r2SCAN+rVV10 run on NaLiY2Te4 (space group P2/m) finished: zz component of the Na electric-field-gradient tensor in its principal axis system = 0.02 ×10²¹ V/m², quadrupole asymmetry parameter for sodium = 0.64, absolute value of the nuclear quadrupole coupling constant of sodium = 0.050 MHz, highest Na NQR frequency = 0.026 MHz, zz component of the Li electric-field-gradient tensor in its principal axis system = 0.00 ×10²¹ V/m²
r²SCAN run on AgAuP4 (space group Cmmm) finished: zz component of the Ag electric-field-gradient tensor in its principal axis system = 18.3 ×10²¹ V/m², quadrupole asymmetry parameter for silver = 0.14, zz component of the P electric-field-gradient tensor in its principal axis system = -5.26 ×10²¹ V/m², quadrupole asymmetry parameter for phosphorus = 0.34
r²SCAN run on HfTaCAs (space group P-6m2) finished: zz component of the Hf electric-field-gradient tensor in its principal axis system = 0.62 ×10²¹ V/m², quadrupole asymmetry parameter for hafnium = 0.00, absolute value of the nuclear quadrupole coupling constant of hafnium = 50.4 MHz, highest Hf NQR frequency = 10.8 MHz, zz component of the Ta electric-field-gradient tensor in its principal axis system = -3.65 ×10²¹ V/m², quadrupole asymmetry parameter for tantalum = 0.00
r²SCAN run on Sc3RhIn3Sn2 (space group P-62m) finished: zz component of the In electric-field-gradient tensor in its principal axis system = -14.0 ×10²¹ V/m², quadrupole asymmetry parameter for indium = 0.15, absolute value of the nuclear quadrupole coupling constant of indium = 261 MHz, highest In NQR frequency = 43.5 MHz, zz component of the Sn electric-field-gradient tensor in its principal axis system = -11.3 ×10²¹ V/m², quadrupole asymmetry parameter for tin = 0.00